Sr2Zn2GeSn (P-6m2) by WC -> unit-cell volume 153.1 Å³, number of formula units Z 1, volume per atom 25.51 Å³
Y2Zr2BiSb (I4mm) by DFT-r2SCAN -> unit cell volume (Z = 2) 311.8 Å³, volume per atom 25.98 Å³
AlScIn2N4 (R-3m) by DFT-PBEsol -> unit cell volume (hexagonal axes) 268.4 Å³, number of atoms in the cell 24
LaRuGe (P4/nmm) by DFT-HSE06 -> volume of the unit cell (6 atoms) 132.8 Å³
SrZrSe3 (Pnma) by DFT-r2SCAN -> conventional cell volume (20 atoms) 524.8 Å³
Ba2TiSnSe6 (P4/mmm) by SevenNet-l3i5 (machine-learned potential) -> cell volume 288.3 Å³, number of atoms in the cell 10
CuAl2O4 (Fd-3m) by HSE06+D3 -> conventional cell volume 516.3 Å³, number of formula units Z 8
RbNaAuBi (Ama2) by DFT-r2SCAN -> unit cell volume 544.0 Å³, number of formula units Z 4, volume per atom 34.00 Å³
InGaP2 (R-3m) by DFT-HSE06 -> unit cell volume (hexagonal axes, 24 atoms) 556.5 Å³
In3Ga3P5As (P3m1) by DFT-PBE -> cell volume V (12 atoms) 289.1 Å³, volume per atom 24.09 Å³
Pt3Cu2 (R-3m) by PET-MAD-S 1.6 (machine-learned potential) -> unit cell volume (hexagonal axes) 209.3 Å³, number of atoms in the cell 15, volume per atom 13.95 Å³
Ba2PtInO6 (Fm-3m) by DFT-r2SCAN -> unit cell volume 559.2 Å³, number of formula units Z 4
ScTi4N6 (Cmcm) by DFT-r2SCAN -> volume of the conventional unit cell 443.1 Å³, number of atoms in the cell 44
HfTi3O8 (P2) by SevenNet-0 (machine-learned potential) -> unit cell volume 132.1 Å³, number of formula units Z 1, volume per atom 11.00 Å³
Zr7TiV16O56 (R-3) by DFT-r2SCAN -> volume of the unit cell (hexagonal axes) 4133 Å³, number of formula units Z 3
CoCu (P-3m1) by DFT-PBEsol -> conventional cell volume (Z = 2) 43.47 Å³, volume per atom 10.87 Å³
PtSn4 (Ccce) by LAK -> volume of the conventional unit cell (Z = 4) 511.2 Å³
Sn4Se7S (R3m) by rVV10 -> cell volume V (hexagonal axes) 976.0 Å³, number of atoms in the cell 36
Mg2RhCuSb2 (P-4m2) by DFT-r2SCAN -> unit cell volume (Z = 1) 118.6 Å³
Al3Sc2Au2Zn (P-4m2) by DFT-PBEsol -> unit cell volume 135.4 Å³, number of formula units Z 1
Cd5STe4 (R-3m) by MACE-MPA-0 (machine-learned potential) -> unit cell volume (hexagonal axes) 819.6 Å³, number of formula units Z 3
LaCoP (I4_1md) by DFT-PBEsol -> unit cell volume 218.0 Å³, number of formula units Z 4
CaMg2N2 (P-3m1) by DFT-r2SCAN -> unit-cell volume 65.35 Å³, number of atoms in the cell 5
PtAg3 (P2/m) by DFT-PBE -> unit cell volume 68.87 Å³, number of formula units Z 1, volume per atom 17.22 Å³